{"compound": "Au (111) on Sb2O3 (100)", "method": "r²SCAN+rVV10", "remark": "this method failed a lab check: a work of adhesion's change between two substrates", "equilibrium wetting angle θ_eq [degrees]": 127}